Calculated properties

Ba<sub>2</sub>AuP (R3m) by HSE -> computed direct band gap 1.32 eV, computed band-gap energy (incl. SOC) 1.18 eV, computed E<sub>g</sub>^dir (with SOC) 1.27 eV
AgSe3 (I4/mmm) by r²SCAN -> closest Ag–Se contact distance 2.76 Å, minimum Se–Se interatomic distance 2.76 Å
MgIn2Te2Se2 (C2) by r²SCAN+rVV10 and r²SCAN -> average longitudinal optical (LO) phonon energy 24 meV
Mg<sub>2</sub>Hf<sub>3</sub>O<sub>8</sub> (P4<sub>3</sub>32) by r²SCAN0 -> volume per atom 12.7 Å^3/atom
HfIrGe (P-6m2) by MACE-MPA-0 (machine-learned potential) -> volume per atom 16.7 Å^3/atom
C<sub>12</sub>H<sub>12</sub>O<sub>6</sub>P<sub>2</sub>Pb (C2/c) by r²SCAN+rVV10 -> bulk modulus K 19 GPa
MgRhSn4 (I4/mcm) by r²SCAN -> ⟨q<sub>Bader</sub>⟩(Mg) 1.56 e, ⟨q<sub>Bader</sub>⟩(Rh) -1.10 e, ⟨q<sub>Bader</sub>⟩(Sn) -0.12 e
Na3La2TmTe6 (C2/m) by r²SCAN+rVV10 -> electron density-of-states effective mass 1.3 m_e, conduction band effective density of states N<sub>c</sub> at room temperature 3.7e+19 per cm³, splitting between the lowest and second-lowest conduction bands 0.18 eV, hole eff. mass 0.95 m_e, m<sub>h</sub>* (DOS) 2.0 m_e, 300 K effective density of valence-band states N<sub>V</sub> 7.3e+19 per cm³
SrAl (R-3m), (11-20)-oriented surface, slab thickness = 6.7 Å by HSE -> computed band gap 0.00 eV
LaPtAl (Pnma), (0 0 1)-oriented surface, Al-terminated, with Pt beneath by r²SCAN -> surface formation energy 1.32 J m⁻²
TiAuGa<sub>2</sub> (Cmcm) by r²SCAN -> Re(ε) at 633 nm 2.2, absorptive part ε<sub>2</sub> of the complex permittivity for 633 nm light 28
Pnma PtSi(011)/P4<sub>2</sub>/mnm CrO<sub>2</sub>(100) interface by r²SCAN+rVV10 -> separation work 2.22 J m⁻², shortest distance across the interface 1.62 Å, work function difference (PtSi minus CrO<sub>2</sub>) -1.49 eV
CsBiZnTe3 (Cmcm) by r²SCAN+rVV10 -> Bi quadrupolar coupling magnitude 159 MHz, highest ν<sub>NQR</sub>(Bi) 26.6 MHz, electric field gradient V<sub>zz</sub> at Zn -3.08 ×10²¹ V/m², EFG asymmetry (Zn) 0.48, Zn quadrupolar coupling magnitude 9.09 MHz, highest ν<sub>NQR</sub>(Zn) 2.62 MHz
Na2AlF5 (Cmcm) by r²SCAN -> effective mass of electrons along the crystallographic a axis 0.62 m_e, conduction-band effective mass along b 0.62 m_e, electron m* (∥ c) 0.63 m_e
BaCuSnP (P4/nmm) by r²SCAN+rVV10 -> unscreened free-carrier plasma energy ħω_p 5.17 eV, smallest eigenvalue of the unscreened plasma frequency tensor 1.14 eV, lowest bulk plasmon energy 12.28 eV, plasmonic FOM (−Re ε/Im ε) at 633 nm 0.30, solar absorptance of an opaque sample 46 %
Y<sub>2</sub>RhIrGa<sub>2</sub> (Pmc2<sub>1</sub>) by r²SCAN -> volume-normalized absorption cross section of a small nanosphere in water (400–700 nm) 15 μm²/μm³, volume-normalized absorption cross section of a small nanosphere in water (700–1350 nm) 6.0 μm²/μm³